* Sc2InAl2 in Cmmm: r2SCAN meta-GGA avg. Im ε_inter for λ from 800 to 2500 nm 26
* IrZn8Ga2 in C2/m: r2SCAN meta-GGA avg. Im ε_inter for λ from 800 to 2500 nm 44
* BaRh4Sn6 in I-42m: r2SCAN meta-GGA avg. Im ε_inter for λ from 800 to 2500 nm 15
* Mg2AlGe in P21/m: r2SCAN meta-GGA avg. Im ε_inter for λ from 800 to 2500 nm 33
* Hf2RuPt5 in Pbam: r2SCAN meta-GGA avg. Im ε_inter for λ from 800 to 2500 nm 26
* Zr3Te2 in I4/mmm: r2SCAN+rVV10 avg. Im ε_inter for λ from 800 to 2500 nm 12
* Ti2FePd in P4/mmm: r2SCAN meta-GGA avg. Im ε_inter for λ from 800 to 2500 nm 43
* ScRu2Ga2 in P4/mbm: r2SCAN meta-GGA avg. Im ε_inter for λ from 800 to 2500 nm 35